First-principles data

* Li2SeO4 (space group R-3), at 600 K: r2SCAN lattice thermal conductivity κL in the a direction 1.9 W/mK, lattice thermal conductivity κl in the b direction 1.9 W/mK, lattice thermal conductivity along [001] 2.8 W/mK
* cubic La3GaC (space group Pm-3m): PBEsol formation enthalpy -0.2 eV/atom